{"formula": "NaV3S6", "sg": "P-1", "case": "double counting: fixed, bands: pbesol, kelvin: 600", "xc": "PBEsol+DMFT at 600 K with a fixed double counting", "magnetic-ion share of the DMFT DOS at the gap edge where that share is smaller (0 if gapless or if a wide band sets the gap) [%]": 0.00}
{"formula": "orthorhombic CsPbI₂Br", "sg": "Pnma", "xc": "MS2", "unit-cell parameter a [Å]": 8.965, "lattice constant b [Å]": 11.667, "c-axis lattice parameter [Å]": 8.670}
{"formula": "Cd₂SeTe(001)–tantalum carbide interface", "xc": "r2SCAN with HSE06 band edges", "remark": "this method failed a lab check: a barrier's change between two contacts on one III–V crystal; this method failed a lab check: a barrier's change between two nitrides or other such compounds on Si or Ge", "ΦBn [eV]": -0.11, "ΦBp [eV]": 1.21}
{"formula": "orthorhombic NaTlInNbTe₄", "sg": "I222", "xc": "TASK", "remark": "doubtful", "orientationally averaged effective hole mass (harmonic average) [m₀]": 0.525}